Simulation summary

- SrCaHgF6 (Imm2): r²SCAN cell parameter a 3.961 Å, b 5.605 Å, cell parameter along the c axis 11.85 Å, mass per unit volume 5.586 g/cm^3, avg. NN distance r_NN 2.386 Å
- MgScZn2 (Fm-3m): r²SCAN calculated E_gap 0.0 eV
- tetragonal F₄O₂Rb₂Se (#139): r2SCAN+D3(BJ) effective mass of electrons 1.01 m_0
- monoclinic CuCm₄O₇ (#12): r²SCAN energy above the convex hull 11 meV atom⁻¹, cohesion energy 6.28 eV atom⁻¹, mass per unit volume 11.47 g/cm^3, M_tot 0.00 μB per formula unit, formation energy with SOC -3.020 eV atom⁻¹